{"compound": "MnP2O6", "space_group": "C2/c", "method": "r²SCAN+U", "unit cell volume (36 atoms) [Å³]": 436.7, "volume per atom [Å³]": 12.13}